Calculated properties

crystal	symmetry	theory	result
BaCaMg4Bi4	P2/m, #10	PBE+D3	unit cell volume 319.0 Å³; number of atoms in the cell 10
Rb3Br2Cl	I4/mmm, #139	r2SCAN+rVV10	conventional cell volume (12 atoms) 462.0 Å³
Cu2HgSnS2Te2	Fmm2, #42	HSE06	unit cell volume (32 atoms) 827.9 Å³
hcp Al	P63/mmc	PET-OMat-S (machine-learned potential)	cell volume V (2 atoms) 33.02 Å³
C14H32N6	P-1, #2	r2SCAN+rVV10	unit cell volume (52 atoms) 376.5 Å³
Rb2HoIO6	Fm-3m, #225	PBE	cell volume V (40 atoms) 591.2 Å³
Nb6AlBi	Pm-3, #200	HSE06	conventional cell volume 144.8 Å³; number of formula units Z 1
Cu2SnS3	Cc, #9	r2SCAN+rVV10	volume of the conventional unit cell (24 atoms) 473.0 Å³
InTe	P63/mmc	r2SCAN+rVV10	unit-cell volume 287.4 Å³; number of atoms in the cell 8
Sr2MnRuO6	I4/m, #87	r2SCAN	unit cell volume (Z = 2) 237.0 Å³
SrS4	P2/m, #10	PBEsol	volume of the conventional unit cell (5 atoms) 116.8 Å³
Ti3Ta2NbC6	P-3m1	PET-OMAD-S (machine-learned potential)	cell volume V 125.2 Å³; number of formula units Z 1
RuPtRhAl	F-43m, #216	MACE-MPA-0 (machine-learned potential)	unit cell volume 231.1 Å³; number of atoms in the cell 16; volume per atom 14.44 Å³
Pd2AgAs	P4/mmm, #123	r2SCAN	unit cell volume 63.96 Å³; number of atoms in the cell 4
P	I4/mmm, #139	optB86b-vdW	volume of the unit cell (6 atoms) 92.88 Å³; volume per atom 15.48 Å³
ScAgS2	P3m1	HISS+SOC	unit cell volume 83.86 Å³; number of atoms in the cell 4; volume per atom 20.97 Å³